HSE06 predicts that a free-standing 2D crystal of ordered Hf0.75Ti0.25S2 (cell parameters taken from Hf3TiSe8) has a theoretical energy gap of 1.83 eV.
r2SCAN+rVV10 gives AlPoBr (space group P2_1/c) (300 K) a κ_L of 1.0 W/m-K, an isotopically pure lattice thermal conductivity of 1.0 W/m-K, a phonon thermal conductivity for a grain size of 100 nm of 0.83 W/m-K, a thermal diffusivity α (lattice only) of 0.90 mm²/s, a heat capacity at constant volume (C_v) of 1.15 MJ/(m³ K) and a heat-capacity-weighted anharmonic linewidth (% of frequency) of 1.9.